Compound & Space group & System & Method & Remark & Result & lab value \\
\hline
Ba4Mn3HfO12 & R-3m & - & r²SCAN+U shifted to the HSE06 gap & - & refractive index at 589 nm (across c) 2.23; refractive index at 589 nm (along c) 2.35 & - \\
Cu2InAlSe4 & I-4 & Al on In's site, in the growth that favours it most & r²SCAN with HSE06 band edges & - & formation energy with Fermi level in mid gap 0.04 eV & - \\
TiRhZnIn & F-43m & - & DFT (r2SCAN) & - & electrons per atom (filled shells, Ti 3d) 3.0; band centre from the Fermi level (filled shells, Ti 3d) -1.65 eV; electrons per atom (filled shells, Rh 4d) 8.4; band centre from the Fermi level (filled shells, Rh 4d) -2.61 eV; electrons per atom (filled shells, Zn 3d) 9.9; band centre from the Fermi level (filled shells, Zn 3d) -7.79 eV & - \\
La3Ni4Al4 & I-43m & - & DFT (r2SCAN) & - & interband ε2 (0.5 eV) 51; interband ε2 (0.75 eV) 37; interband ε2 (1 eV) 26; interband ε2 (1.25 eV) 28; interband ε2 (1.5 eV) 32; interband ε2 (2 eV) 21 & - \\
ZnPbF6 & P-3 & - & DFT-PBEsol & - & density 6.530 g/cm³; mean distance to the nearest neighbour 2.038 Å; lattice constant a 5.406 Å; lattice constant c 11.65 Å; mean distance from the Zn site to its 6 nearest neighbours 2.068 Å & - \\
Sn2GeO4 & P21/c & - & r²SCAN+rVV10 & - & formation energy -1.60 eV/atom & - \\
RbLiInF5 & C2/c & - & DFT (r2SCAN) & - & nearest neighbours (Li–F) 1.91 Å; nearest neighbours (In–F) 2.08 Å; nearest neighbours (Rb–F) 2.71 Å & - \\
rock-salt InAs & Fm-3m & +2% biaxial strain in the (001) plane, other dimensions held & GFN1-xTB (tight binding) & - & lowest optical phonon at the zone centre (negative if imaginary) 177.1 cm⁻¹ & - \\
La3YNi8 & Cm & - & DFT (LDA) & - & density of states within about 0.4 eV of the Fermi level 0.649 states/eV per atom & - \\
Sr5PbSe6 & C2/m & - & r²SCAN+rVV10 & - & electrons per atom (filled shells, Pb 6s) 2.0; band centre from the valence band top (filled shells, Pb 6s) -6.49 eV; electrons per atom (filled shells, Pb 6p) 1.6; electrons per atom (filled shells, Se 4p) 5.3; band centre from the valence band top (filled shells, Se 4p) -1.22 eV & - \\
FrOsF6 & R-3m & - & RS-DDH & - & calculated band gap 6.41 eV & - \\
La2Pd6Sb3 & P-62m & - & DFT (r2SCAN) & - & elastic constant (C11) 138 GPa; elastic constant (C12) 92.0 GPa; elastic constant (C13) 71.6 GPa; elastic constant (C33) 139 GPa; elastic constant (C44) 29.3 GPa & - \\
Zr5In & Cmmm & - & DFT (r2SCAN) & metallic, and in good metals electrons carry most of the heat & bulk over shear modulus 2.68; longitudinal sound speed 4.55 km/s; transverse sound speed 2.27 km/s; mean sound speed 2.55 km/s; Debye temperature 268 K; minimum lattice thermal conductivity 0.63 W/(m K) & - \\
CaMgCo4 & F-43m & +1.5% uniaxial strain along [001], other dimensions held & r²SCAN+rVV10 & - & net magnetic moment 0.99 μB/atom & - \\
NaLi2VO4 & I-42m & - & LMBJ & doubtful & hole mass (harmonic mean over directions) 4.913 m_e & - \\
magnesium(10-10) on top of rhombohedral germanium telluride (11-20) & - & - & r²SCAN+rVV10 with HSE06 band edges & this method failed a lab check: a barrier's change between two metals on one substrate & electron barrier 0.477 eV & - \\
TmCoC2 & Amm2 & - & DFT (r2SCAN) & 4f levels left out & calculated band gap 0.00 eV & - \\
CsAgCeCl6 & P-31c & - & r²SCAN+rVV10 & - & field gradient Vzz (Cl) -4.34 ×10²¹ V/m²; field gradient's asymmetry (Cl) 0.10; quadrupole coupling size (Cl) 8.58 MHz; highest NQR line (Cl) 4.30 MHz & - \\
D022 TiAl3 & I4/mmm & - & DFT (r2SCAN) & - & elastic constant (C11) 210 GPa; elastic constant (C12) 93.7 GPa; elastic constant (C13) 48.8 GPa; elastic constant (C33) 239 GPa; elastic constant (C44) 106 GPa; elastic constant (C66) 141 GPa & C11 = 217.7 GPa (tetragonal, single crystal), C12 = 57.7 GPa (tetragonal, single crystal), C13 = 45.5 GPa (tetragonal, single crystal), C33 = 217.5 GPa (tetragonal, single crystal), C44 = 92 GPa (tetragonal, single crystal), C66 = 116.5 GPa (tetragonal, single crystal) \\
ordered Hf0.25Zr0.25Ti0.5N(110) & P4mm & 6.6 Å film & r²SCAN+rVV10 & - & surface energy 1.72 J/m2 & - \\
TbPt2Sn & P63/mmc & - & DFT (r2SCAN) & - & shear modulus 54 GPa; Young's modulus 143 GPa & - \\
CaCuSF & P4/nmm & - & DFT (r2SCAN) & - & field gradient Vzz (F) 1.42 ×10²¹ V/m²; field gradient's asymmetry (F) 0.00 & - \\
Sr2PtSn2 & C2/m & - & DFT (r2SCAN) & - & reflectance (450 nm) 46 %; reflectance (550 nm) 42 %; reflectance (633 nm) 42 %; reflectance (650 nm) 42 % & - \\
Y5Pd4Al & P4/mmm & - & DFT (r2SCAN) & - & colour CIELAB (L*) 76; colour CIELAB (a*) -4; colour CIELAB (b*) 9; colour CIELAB (C*) 10 & - \\